Calculated properties

| Compound | Symmetry | Case | Theory | Relative DMFT spectral weight of the magnetic ions at the poorer gap edge (taken as 0 for no gap or a gap set by a wide band) [%] |
|---|---|---|---|---|
| CoH | Fm-3m | double counting: fixed, kelvin: 600 | PBEsol+DMFT at 600 K with a fixed double counting | 0.00 |